MgCoS₂ (#8) / r2SCAN+rVV10 / net magnetic moment per formula unit: 0.00 μB